Calculated properties

* BSe [Fmm2]: DFT-HSE06 calculated smallest direct gap 3.968 eV
* PtRhMg₄La₂ [Amm2]: DFT-r2SCAN electrons per atom (filled shells, Pt 5d) 9.2, band centre from the Fermi level (filled shells, Pt 5d) -3.47 eV
* Y₂O₃ [Pbca]: DFT-r2SCAN hole mass (along c) 3.2 m_e, hole mass (along a) 4.4 m_e, hole mass (along b) 4.7 m_e
* Au4Sn [C2/m]: DFT-r2SCAN unscreened plasma energy of free electrons 6.55 eV, least unscreened plasma energy over polarisations 6.33 eV, plasmonic quality −ε1/ε2 at 633 nm 1.1, sunlight absorbed by an opaque piece 25 %, daylight through a 10 nm film 24 %, width of hyperbolic range 0.00 eV
* PdMnTe₃ [Pm]: r2SCAN+rVV10 plasma frequency 3.26 eV, rms Fermi velocity 5.02 ×10⁵ m/s, resistivity times mean free path 25.5 ×10⁻¹⁶ Ω m², lowest plasma frequency 2.85 eV, highest plasma frequency 3.73 eV, resistivity times mean free path along best axis 20.7 ×10⁻¹⁶ Ω m²
* V₂CS [R3̄m]: DFT-r2SCAN unscreened plasma energy of free electrons 2.93 eV, least unscreened plasma energy over polarisations 1.49 eV, lowest plasmon 23.61 eV, sunlight absorbed by an opaque piece 44 %, daylight through a 10 nm film 27 %, width of hyperbolic range 0.00 eV
* Al₂Y₆C [Fm3̄m]: DFT-r2SCAN plasma frequency 2.37 eV, rms Fermi velocity 2.61 ×10⁵ m/s, resistivity times mean free path 24.4 ×10⁻¹⁶ Ω m²
* SiAs [R3m]: r2SCAN+rVV10 volume 22.8 Å³/atom
* Pd₆MgAs [P4/mmm]: DFT-r2SCAN unscreened plasma energy of free electrons 4.08 eV, least unscreened plasma energy over polarisations 3.93 eV, plasmonic quality −ε1/ε2 at 633 nm 0.14, sunlight absorbed by an opaque piece 37 %, daylight through a 10 nm film 15 %, width of hyperbolic range 0.00 eV
* I41/amd Sn(110) on Fm-3m Fe3Al(100): r2SCAN+rVV10 work of separation 2.72 J/m², shortest distance across 2.66 Å, contact potential 0.51 eV
* Al₄BaS₇ [Pmn2₁], native Al interstitial: r2SCAN with HSE06 band edges (remark: further charges may be stable) zero phonon line (hole capture at charge +1) 2.19 eV, relaxation energy (hole capture at charge +1) 0.67 eV, mean phonon energy (hole capture at charge +1) 42 meV, lower bound on the Huang Rhys factor (hole capture at charge +1) 15.8, classical barrier to nonradiative capture (hole capture at charge +1) 0.87 eV, emission peak if radiative (hole capture at charge +1) 1.52 eV
* EuSbO2I [Cmcm]: DFT-r2SCAN calculated band gap 0.40 eV